Calculations on BaScAgS₂Se(110) surface (Cmcm) (7.7 Å film) with DFT-HSE06 yield a surface electron affinity (EA) of 2.20 eV.
Calculations on the (013) surface of Ba4TeSe2S (Imma) (ending in half a plane of Ba over Te2SeS, from the bulk band edges) with r2SCAN+rVV10 yield a surface electron affinity (EA) of 1.95 eV.
Calculations on a free-standing 2D crystal of MoSTe (Imm2) (2 layers) with optB88-vdW yield a surface electron affinity (EA) of 4.13 eV.
Calculations on MgPdO₃(10-14) surface (R3c) (half a layer of O termination above O and Mg, from the bulk band edges) with DFT-HSE06 yield a surface electron affinity (EA) of 5.90 eV.
With DFT-HSE06, we obtain for the (11-1) surface of Ba5Nb2O9(O2) (C2/c) (ending in O over Ba3O4, from the bulk band edges) a surface electron affinity (EA) of 0.07 eV.
With DFT-r2SCAN, we obtain for the (11-20) surface of Li2BaCaP2 (P-3m1) (8.8 Å film) a surface electron affinity (EA) of 1.84 eV.
Calculations on the (101) surface of BaSrSn (Pnma) (ending in BaSn over Ba, from the bulk band edges) with DFT-r2SCAN yield a surface electron affinity (EA) of 2.27 eV.
With TASK, we obtain for Rb₂PoBr₆(111) surface (Fm-3m) (12.5 Å film) a surface electron affinity (EA) of 3.14 eV.
Calculations on K₂CdGeO₄(100) surface (I-4) (8.8 Å film) with vdW-DF2 yield a surface electron affinity (EA) of 4.11 eV.
With r2SCAN+rVV10, we obtain for the (110) surface of Nd3Au3Bi4 (I-43d) (ending in half a plane of Bi over NdAu, from the bulk band edges) (remark: 4f levels left out) a surface electron affinity (EA) of 4.01 eV.
With r2SCAN+rVV10, we obtain for C₆H₈Ag₂N₄O₆S(11-1) surface (P-1) (H (out of HO₂) termination above CNO, 2 H, 2 O (out of HO₂) and AgH, from the bulk band edges) a surface electron affinity (EA) of 4.54 eV.
Calculations on wurtzstannite Cu₂HgGeS₄(010) surface (2 S termination above 2 Cu, from the bulk band edges) with DFT-r2SCAN yield a surface electron affinity (EA) of 4.80 eV.
Calculations on a (100) film of HgZnS2 (about 10 Å thick (on the ordered crystal's own axes), with Se for the outermost S) with DFT (LDA) yield an electron affinity (EA) of 4.69 eV.
With r2SCAN+rVV10, we obtain for KGdGeS₄(10-4) surface (P2₁) (K (out of K₂Gd₂) termination above S, half a layer of K₂Gd₂, Ge, 3 S, S, 3 S, Ge, KGd₂ (out of K₂Gd₂) and Ge, from the bulk band edges) a surface electron affinity (EA) of 1.53 eV.
Calculations on LaS₂(100) surface (Pnma) (S termination above LaS, from the bulk band edges) with DFT-r2SCAN yield a surface electron affinity (EA) of 4.40 eV.
With DFT-HSE06, we obtain for Cu₂SiO₃(051) surface (Imm2) (half a layer of O termination above Cu, from the bulk band edges) a surface electron affinity (EA) of 4.43 eV.
Calculations on a sheet of Li2RuBr6 (P-31m) (1 layer) with HSE06+D3(BJ) (remark: doubtful: the cells may be in different spin or electronic states, so their differences needn't come from the stated change) yield a surface electron affinity (EA) of 5.98 eV.
With r2SCAN+U, we obtain for ScVO₃(001) surface (Pnma) (2 O termination above O, from the bulk band edges) a surface electron affinity (EA) of 3.37 eV.
With DFT-r2SCAN, we obtain for a (10-11) slab of YAB (YAl₃(BO₃)₄) (O termination above O and B, from the bulk band edges) a surface electron affinity (EA) of 1.61 eV.
With DFT-r2SCAN, we obtain for LaInO₃(10-10) surface (P6₃/mmc) (13.2 Å film) a surface electron affinity (EA) of 3.07 eV.
Calculations on Ca₄Bi₆O₁₃(120) surface (Amm2) (3 O termination above Ca, from the bulk band edges) with DFT-HSE06 yield a surface electron affinity (EA) of 3.05 eV.
With r2SCAN+rVV10, we obtain for Ag₂SnSiTe₄(001) surface (Fmm2) (half a layer of Ag termination above 2 Te, from the bulk band edges) a surface electron affinity (EA) of 4.40 eV.
With r2SCAN+rVV10, we obtain for the (001) surface of Pb3Bi2S6 (C2/m) (ending in S over Pb, from the bulk band edges) a surface electron affinity (EA) of 4.49 eV.
Calculations on the (010) surface of La2NiScO6 (P21/c) (ending in O over O and La2NiScO2, from the bulk band edges) with r2SCAN+U yield a surface electron affinity (EA) of 4.91 eV.